Measurements on MgSiO3 (enstatite, Pbca) find a band gap of 8.8 eV (300 K, normal-incidence specular reflectance).
Task: estimate the HSE06 result for protoenstatite (magnesium metasilicate).
Answer: computed electronic band gap 6.63 eV

Task: estimate the r2SCAN+rVV10 with HSE06 band edges result for Se vacancy in Ba4In2Te2Se5 [P4/mbm] (site 2a at 0 0 0).
Answer: number of unpaired electrons in the +2 charge state 0.00, number of unpaired electrons in the +1 charge state 1 and number of unpaired electrons in the 0 charge state 0.00

Task: estimate the r2SCAN result for half-Heusler HfIrBi.
Answer: K0 151 GPa

Q: What does WC give for the Cu-Ag compound Cu3Ag [#187]?
A: The electronic DOS in a window of about ±0.2 eV centered on the Fermi energy is 0.315 states/eV per atom, the ⟨vF⟩ is 10.41 10⁵ m/s, the arithmetic mean of the Voigt and Reuss shear moduli is 45.13 GPa, the Young's modulus (Voigt–Reuss–Hill average) is 122.8 GPa, the elastic modulus C11 is 218.5 GPa and the elastic modulus C12 is 138.6 GPa.